Cr2FeCoAl8 (space group I4/mmm) by HISS (remark: not the ground state; doubtful) -> unit cell volume (Z = 2) 321.8 Å³, volume per atom 13.41 Å³
Chevrel phase LiMo6Se8 (space group R-3) by r²SCAN -> unit cell volume (hexagonal axes) 941.0 Å³, number of atoms in the cell 45
H4CoO2Cl2 (space group Immm) by r²SCAN (remark: doubtful: the cell's symmetry or starting geometry may have kept it from a lower structure) -> unit cell volume (Z = 2) 237.7 Å³
YAgOS (space group R-3m) by AM05 -> unit cell volume (hexagonal axes) 404.4 Å³, number of atoms in the cell 24, volume per atom 16.85 Å³
ellisite (Tl3AsS3) by MACE-MPA-0 (machine-learned potential) -> unit cell volume (hexagonal axes, Z = 3) 603.3 Å³
InGaTe2 (space group P2/m) by SevenNet-l3i5 (machine-learned potential) -> unit cell volume (12 atoms) 347.4 Å³
In2Al2SbAs3 (space group Cm) by vdW-DF-cx -> unit cell volume (16 atoms) 434.0 Å³
RbMgInF4 (space group I4mm) by PBEsol -> unit cell volume (14 atoms) 228.2 Å³
Zr2TeSe (space group Imma) by LDA -> unit cell volume 351.4 Å³, number of atoms in the cell 16
In6GaPAs6 (space group R3m) by r2SCAN+D3(BJ)-ATM -> unit cell volume (hexagonal axes) 1134 Å³, number of atoms in the cell 42
Dy2FeC4 (space group Ibam) by r²SCAN -> unit cell volume (Z = 4) 358.1 Å³, volume per atom 12.79 Å³
LuVO4 (space group Cmcm) by r²SCAN -> unit cell volume 343.0 Å³, number of formula units Z 4, volume per atom 14.29 Å³
Mn2TeSe (space group R-3m) by PBEsol -> unit cell volume (hexagonal axes) 244.4 Å³, number of formula units Z 3
W2As3S4 (space group P312) by vdW-DF-cx -> unit cell volume (18 atoms) 387.5 Å³
HfSnS4 (space group R-3m) by PBE -> unit cell volume (hexagonal axes, Z = 3) 401.5 Å³, volume per atom 22.31 Å³
Rb3Nb2AsSe11 (space group Cc) by revPBE -> unit cell volume (68 atoms) 2411 Å³, volume per atom 35.46 Å³
Bi2Sb2STe5 (space group P2/m) by rVV10 -> unit cell volume (10 atoms) 336.3 Å³
Sc5Ag4Zn (space group P4/mmm) by r²SCAN -> unit cell volume 196.3 Å³, number of atoms in the cell 10
InAlP2 (space group C2/m) by HISS -> unit cell volume 143.5 Å³, number of atoms in the cell 8, volume per atom 17.94 Å³
TaWN (space group P4/nmm) by HSE06 -> unit cell volume (6 atoms) 73.90 Å³, volume per atom 12.32 Å³
AgAl2Te4 (space group P-42m) by r2SCAN+D4 -> unit cell volume 219.7 Å³, number of atoms in the cell 7
ZrPdCuIn (space group P42/mmc) by r²SCAN -> unit cell volume 137.6 Å³, number of formula units Z 2
Ta4GaTe3SeS4 (space group R3m) by PET-MAD-S 1.6 (machine-learned potential) -> unit cell volume (hexagonal axes) 939.9 Å³, number of atoms in the cell 39
TiTa2C3 (space group I4/mmm) by PBEsol -> unit cell volume 127.6 Å³, number of formula units Z 2
PbZrO3 (space group Cmcm) by MACE-MPA-0 (machine-learned potential) -> unit cell volume (Z = 8) 585.2 Å³
InBi (space group P4/nmm) by PET-OMat-S (machine-learned potential) -> unit cell volume 125.7 Å³, number of atoms in the cell 4, volume per atom 31.42 Å³
zinc-blende ZnSe (space group F-43m) by PBE -> unit cell volume 190.2 Å³, number of atoms in the cell 8
Hg3S2Se (space group I-4m2) by SG4 -> unit cell volume (Z = 2) 319.5 Å³, volume per atom 26.63 Å³
PbGe (space group Pmma) by PET-MAD-S 1.6 (machine-learned potential) -> unit cell volume 127.8 Å³, number of atoms in the cell 4, volume per atom 31.95 Å³
Cs2InBi (space group P41) by r²SCAN -> unit cell volume 788.0 Å³, number of atoms in the cell 16, volume per atom 49.25 Å³
BaOsO3 (space group Pm-3m) by r²SCAN -> unit cell volume 65.30 Å³, number of formula units Z 1, volume per atom 13.06 Å³
Cs2Mg3SnP4 (space group P-3m1) by HSE06 -> unit cell volume (Z = 2) 557.4 Å³, volume per atom 27.87 Å³